Computed values

Q: What does HSE06+D3(BJ) give for Mg₂Ta₂IBr₇ in No. 8?
A: The unit cell volume is 603.7 Å³, the number of atoms in the cell is 24 and the volume per atom is 25.15 Å³.

Q: What does LDA give for orthorhombic URe₂?
A: The cell volume V is 414.2 Å³, the number of atoms in the cell is 24 and the volume per atom is 17.26 Å³.

Task: estimate the r2SCAN result for PbGe₃SSe₃ in No. 8 (remark: doubtful: it relaxed to a cell whose proportions differ from the given one's by over 8%).
Answer: cell volume V (Z = 2) 397.6 Å³

Task: estimate the LDA result for rhombohedral antimony.
Answer: cell volume (hexagonal axes) 173.6 Å³ and number of atoms in the cell 6

Q: What does r2SCAN give for LaBiNi2O6 in R3?
A: The unit cell volume (hexagonal axes) is 339.0 Å³ and the number of atoms in the cell is 30.

Q: What does MACE-MPA-0 (machine-learned potential) give for Ge₃C in No. 156?
A: The volume of the conventional unit cell is 67.52 Å³ and the number of formula units Z is 1.

Task: estimate the r2SCAN+rVV10 result for Au₂Ga₂P₂SbAs in No. 3.
Answer: unit cell volume 180.2 Å³ and number of atoms in the cell 8

Q: What does PBEsol give for YSc2Ga3N6 in C2?
A: The unit cell volume is 262.5 Å³ and the number of formula units Z is 2.